First-principles data

Task: estimate the r2SCAN result for Mn₃Pd (P-4m2).
Answer: net magnetic moment 0.00 μB per formula unit

Task: estimate the r²SCAN+U result for Ca3V2O8 (C2/m).
Answer: net magnetic moment 0.00 μB per formula unit

Task: estimate the r2SCAN result for CuAu7 (C2/m).
Answer: net magnetic moment 0.00 μB per formula unit

Q: What does r2SCAN give for Mn₆Fe₃Se₁₀ (P2) (remark: the magnetic order is undecided)?
A: The net magnetic moment is 0.00 μB per formula unit.